Simulation summary

Compound  Symmetry  Method  Magnetization [T]
GdFeO4  I41/amd  r2SCAN+U  1.43